Calculated properties

## Ba3VS5 (space group Pnma), at 300 K
r2SCAN+rVV10 results
force from third-order IFCs as % of that from second-order IFCs at classical thermal displacements: 19
100 × τ_4ph⁻¹/τ_total⁻¹ for heat-carrying modes: 8
Wigner coherence term as a percentage of total κ_L: 22

## Li5ReN4 (space group Pmmn), holes
HSE06 with spin–orbit coupling results
largest ratio of power factor to scattering time at 300 K: 20 ×10¹⁰ W/(m K² s)
largest ratio of power factor to scattering time at 600 K: 35 ×10¹⁰ W/(m K² s)
largest ratio of power factor to scattering time at 900 K: 40 ×10¹⁰ W/(m K² s)

## tetragonal MgAl2GeN4 (space group I-42m)
r²SCAN results
r2SCAN-BTE phonon thermal conductivity at 300 K, maximised over all directions: 93.52 W/m-K

## MnFe2Co (space group I4/mmm)
r2SCAN-L results
remark: doubtful: it includes the strain energy of another functional's geometry
E_f: 0.17 eV per atom

## cubic ordered Hf0.5Ti0.5Fe2 (space group F-43m)
r²SCAN results
⟨q_Bader⟩(Hf): 1.33 e
⟨q_Bader⟩(Ti): 1.25 e
⟨q_Bader⟩(Fe): -0.65 e

## tetragonal V3NiRu4 (space group I4/mmm)
r²SCAN results
intensity reflection coefficient at 450 nm: 65 %
intensity reflection coefficient at 550 nm: 65 %
intensity reflection coefficient at 633 nm: 67 %
intensity reflection coefficient at 650 nm: 67 %

## cubic VW (space group Fd-3m)
PET-OMAD-S (machine-learned potential) results
remark: without LO-TO splitting
highest Γ-point phonon frequency: 288 cm-1

## InAs(100) on MoO3(100)
r2SCAN+rVV10 results
ideal work of separation: 0.323 J/m^2
smallest cross-interface atomic separation: 2.39 angstrom
potential step due to the interface dipole: -1.85 eV